| crystal | symmetry | system | theory | remark | result |
|---|---|---|---|---|---|
| SnHgCuAgTe4 | #82 | F_i center | a hydrogen-like model (on r2SCAN's band mass) | a hydrogen-like estimate | E_A − E_V 0.05 eV; depth of the defect's deepest level from the nearer band edge 0.05 eV |
| silicon dicarbodiimide | #224 | O_i center | r2SCAN, against HSE06's band edges | - | E_A − E_V 2.73 eV; depth of the defect's deepest level from the nearer band edge 2.73 eV |
| ordered Cd0.5Zn0.5Te | #122 | Cu_Zn center | r2SCAN+rVV10, against HSE06's band edges | - | E_A − E_V 0.17 eV; depth of the defect's deepest level from the nearer band edge 0.17 eV |
| SnGeO3 | #148 | N_O center | r2SCAN+rVV10, against HSE06's band edges | - | E_A − E_V 0.60 eV; N defect level depth (deepest level) 0.60 eV |
| TaBa3As3O | #62 | Sn_Ta center | r2SCAN+rVV10, against HSE06's band edges | - | E_A − E_V 0.17 eV; depth of the defect's deepest level from the nearer band edge 0.17 eV |
| ordered In0.5Al0.5N | #33 | Zn_Al center | r2SCAN, against HSE06's band edges | - | E_A − E_V 1.12 eV; depth of the defect's deepest level from the nearer band edge 1.12 eV |
| copper(I) tetracyanoborate | #215 | F_i center | r2SCAN, against HSE06's band edges | - | E_A − E_V 2.69 eV; depth of the defect's deepest level from the nearer band edge 2.14 eV |
| GaZn2CuTe4 | #121 | Hg_Ga center | r2SCAN, against HSE06's band edges | - | E_A − E_V 0.12 eV; depth of the defect's deepest level from the nearer band edge 0.12 eV |
| AlSiCN | #156 | Mg_Al center | r2SCAN, against HSE06's band edges | - | E_A − E_V 0.75 eV; depth of the defect's deepest level from the nearer band edge 0.75 eV |
| tetragonal BaTiO3 | P4mm | In on Ti's site | r2SCAN, against HSE06's band edges | - | E_A − E_V 0.32 eV; depth of the defect's deepest level from the nearer band edge 0.32 eV |